compound & symmetry & method & result \\
\hline
MoP & P-6m2 & BLYP & unit-cell volume (Z = 1) 30.63 Å³; volume per atom 15.32 Å³ \\
zincblende HgSe & F$\bar{4}$3m & DFT (PBEsol) & cell volume (Z = 4) 230.7 Å³; volume per atom 28.84 Å³ \\
NaPrPb & Pnma & DFT (r2SCAN) & cell volume (Z = 4) 370.0 Å³ \\
Na1 O6 Os1 Pr2 & P2$_{1}$/c & DFT (r2SCAN) & cell volume V (Z = 2) 264.6 Å³ \\
Cd1 Cl6 Ge1 & R$\bar{3}$ & optB88-vdW & unit cell volume (hexagonal axes, Z = 3) 561.2 Å³ \\
Al1 Cu4 Ta1 & F$\bar{4}$3m & DFT (r2SCAN) & cell volume 313.7 Å³; number of atoms in the cell 24; volume per atom 13.07 Å³ \\
In4 Ni4 Sr3 & I$\bar{4}$3m & DFT (r2SCAN) & cell volume V 495.9 Å³; number of formula units Z 2; volume per atom 22.54 Å³ \\
Rh2Sn3 & P63/mmc & DFT (r2SCAN) & conventional cell volume 204.2 Å³; number of formula units Z 2; volume per atom 20.42 Å³ \\